First-principles data

| formula | symmetry | case | theory | remark | result |
|---|---|---|---|---|---|
| Zn2HgS2Te | Cm | in the Cd2HgS2Te lattice | DFT (PBEsol) | - | Hill-averaged shear modulus G_H 21.06 GPa; E_VRH 50.10 GPa; ν_VRH 0.189; polycrystalline P-wave velocity 3.252 km/s; S-wave velocity of the polycrystalline material 2.013 km/s; elastic Debye temperature θ_D 218.0 K |
| m-HfO2 | - | interstitial H atom next to an interstitial N atom | hybrid DFT (HSE06) | the host may rearrange around H_i–N_i(-4); H_i–N_i(-4) may not be converged; H_i–N_i can rearrange into a lower defect | metastable (3−/4−) CTL above the VBM 3.01 eV; metastable (3−/4−) CTL below the CBM 2.68 eV |
| ZrAgSn | F-43m | - | hybrid DFT (HSE06) | - | electronic density of states near the Fermi level (within about 0.2 eV) 0.529 states/eV per atom; average Fermi velocity 5.486 10⁵ m/s; Hill-averaged shear modulus G_H 34.09 GPa; E_VRH 92.10 GPa; elastic stiffness constant C11 132.1 GPa; elastic stiffness constant C12 88.46 GPa |
| CaAu2Sn3 | C2/m | - | DFT (r2SCAN) | - | theoretical electronic band gap 0.0 eV |
| Ti2V6C4AsP3 | Cm | - | vdW-DF3-opt1 | - | electronic density of states near the Fermi level (within about 0.4 eV) 0.417 states/eV per atom |
| NiCu5Sn2 | Pmm2 | - | hybrid DFT (HSE06) | - | theoretical electronic band gap 0.0 eV |
| zinc-blende MgSe | F-43m | - | r²SCAN+rVV10 | - | Pugh ratio (K/G) 2.95; longitudinal sound velocity 4.73 km/s; shear sound velocity 2.28 km/s; average acoustic velocity 2.57 km/s; Debye temperature θ_D 258 K; minimum lattice thermal conductivity κ_min 0.59 W/m-K |
| AuGaAl | P4/nmm | - | DFT (r2SCAN) | - | ε_2^inter(0.5 eV) 47; ε_2^inter(0.75 eV) 25; ε_2^inter(1 eV) 18; ε_2^inter(1.25 eV) 14; ε_2^inter(1.5 eV) 9.9; ε_2^inter(2 eV) 9.5 |
| Bi2CdNpO8 | Cmmm | - | DFT (r2SCAN) | - | number of electrons in occupied 6d states per Np atom 1.6; centroid of the occupied Np 6d PDOS (E_F = 0) -4.39 eV; number of electrons in occupied 5f states per Np atom 3.6; centroid of the occupied Np 5f PDOS (E_F = 0) -2.23 eV; number of electrons in occupied 2p states per O atom 4.8; centroid of the occupied O 2p PDOS (E_F = 0) -3.29 eV |
| ordered Zn0.5Hg0.5O | C2/c | -3% biaxial strain parallel to (001) | DFT (PBEsol) | - | lowest zone-center optical phonon frequency (negative if imaginary) 42.46 cm-1 |
| Mg3ZnIn | C2/m | - | DFT (r2SCAN) | - | average QTAIM atomic volume of Mg 8.6 Å3; average QTAIM atomic volume of Zn 36.9 Å3; average QTAIM atomic volume of In 40.7 Å3 |
| Ni3AuSn2 | P6/mmm | on the lattice of Ni3InSn2 | rSCAN | - | magnetic moment per atom 0.0 Bohr magnetons per atom |